Computed values

Calculations on Fe2Co3Al (P-3m1) (double counting: fixed, bands: r2scan, kelvin: 600) with r²SCAN+DMFT at 600 K with a fixed double counting yield a DMFT magnetic-ion character of the band-edge states (lesser of the two edge values, 0 if there is no gap or a broad band defines it) of 0.00 %.

Calculations on quadruple perovskite BiCu3Mn4O12 with r²SCAN+U yield an electronic density of states N(EF) with SO coupling of 0.14 per eV per atom.

With r²SCAN, we obtain for LaRhGeN (P4/nmm) a mean La Bader volume of 20.8 Å3, a mean Rh Bader volume of 18.5 Å3, a mean Ge Bader volume of 13.6 Å3 and a mean N Bader volume of 16.4 Å3.

Calculations on Sr2CaO3 (Fddd) (at 300 K) with r²SCAN yield a κph ∥ a of 6.3 W/(m·K), a phonon thermal conductivity along b of 6.7 W/(m·K) and a lattice thermal conductivity along the c axis of 5.7 W/(m·K).

Calculations on Ba2WPN5 (P-1) with r²SCAN yield a magnetic moment of 0.0 μ_B/atom.

Calculations on an In monovacancy in InGa2Sb3 (Cc) (in the growth environment that most promotes this defect) with r²SCAN+rVV10 with HSE06 band edges yield a defect formation energy at mid-gap of 2.06 eV.

Measurements on HgIn2S4 (Fd-3m) find a density of 5.815 g/cm³ (spinel, calculated from lattice parameter, X-ray density). With r²SCAN+rVV10, we obtain for mercury thioindate thiospinel a density of 5.74 g cm⁻³, a decomposition energy (negative if stable) of -32 meV atom⁻¹ and a cohesive energy of 3.26 eV atom⁻¹.

Calculations on P42/nmc Zn3P2(101) on R-3m Bi2Te3(0001) with r²SCAN+rVV10 yield a work of separation of 0.43 J m-2 and a minimum interfacial distance of 2.74 Å.

With r²SCAN+rVV10, we obtain for Tl2PbSnCl6 (P21/c) a mean atoms-in-molecules (AIM) charge on Tl of 0.76 e, a mean atoms-in-molecules (AIM) charge on Pb of 1.32 e, a mean atoms-in-molecules (AIM) charge on Sn of 1.36 e and a mean atoms-in-molecules (AIM) charge on Cl of -0.70 e.

With GGA-PBEsol, we obtain for Zn-site Hg in Sr4Zn2AlSi5 (P-6m2) (site fraction 1/6) (remark: doubtful: the cells may differ in a second way, such as a distortion that only some of them made, so their differences needn't come from the stated change) an energy of substitution of 0.0 eV.

With r²SCAN+D4+SOC, we obtain for a sheet of CuC3NH4I (P-1) (2 layers) a surface ionization energy of 4.4 eV.

Calculations on SiCl4 (silicon(IV) chloride) (P21/c) with HSE06 yield a calculated Eg of 7.1 eV.

With r²SCAN, we obtain for Cs2YF5 (P4/mmm) an energy separation between the two highest valence bands of 0.00 eV.

Calculations on Ca5In2Sn (I4/mcm) with r²SCAN yield a rigidity modulus of 17.8 GPa, a Young's modulus (Y) of 44.7 GPa, a Poisson's ratio of 0.25, a density of 3.51 g cm⁻³, a hydrostatic bulk modulus of 29.6 GPa and a universal anisotropic index of 1.0.

With HSE06, we obtain for Rb4PoS (R-3m) a calculated Eg of 2.2 eV.

With r²SCAN, we obtain for a HfSnO4(100) slab (Cmmm) (O-terminated, with HfSnO2 beneath) a calculated band gap at the surface of 2.00 eV.